Simulation summary

- Y3MgAg in Cmcm: DFT (r2SCAN) elastic tensor component C11 82.3 GPa, elastic tensor component C12 39.2 GPa, elastic tensor component C13 27.4 GPa, elastic tensor component C22 70.9 GPa, elastic tensor component C23 40.5 GPa, elastic tensor component C33 82.0 GPa
- MnCu6Zn in C2/m: DFT (r2SCAN) Mn 3d partial density of states at the Fermi level per eV per Mn atom 0.37, Cu 3d partial density of states at the Fermi level per eV per Cu atom 0.074, Zn 3d partial density of states at the Fermi level per eV per Zn atom 0.007